Simulation summary

When trigonal As1 Bi1 Ca1 Mg2 (space group P3m1) is calculated with r²SCAN shifted to the HSE06 gap+SOC, the calculated absorption onset energy minus bandgap is 0.62 eV, the direct absorption onset at α = 10 μm⁻¹ is 2.12 eV, the direct optical absorption coefficient α at λ = 589 nm is 8.9 per μm and the theoretical maximum power conversion efficiency of a 0.5 μm thick solar cell from direct absorption is 14.0 %.

When monoclinic Sn5 Sr1 Te6 (space group C2/m) is calculated with DFT-HSE06, the calculated electronic band gap is 0.67 eV.

We ran r²SCAN+rVV10 on orthorhombic Bi1 Co1 La3 (space group Pnma) and found that its average Bader charge of La is 1.10 e, its average Bader charge of Co is -1.66 e and its average Bader charge of Bi is -1.63 e.

When triclinic In1 Se3 (space group P1) is calculated with r²SCAN+rVV10 and r²SCAN (remark: signs depend on the cell's orientation), the piezoelectric modulus e31 is -0.05 C m⁻², the piezoelectric modulus e32 is 0.06 C m⁻², the piezoelectric modulus e33 is 0.28 C m⁻², the piezoelectric modulus e34 is 0.28 C m⁻², the piezoelectric modulus e35 is 0.11 C m⁻² and the piezoelectric modulus e36 is 0.06 C m⁻².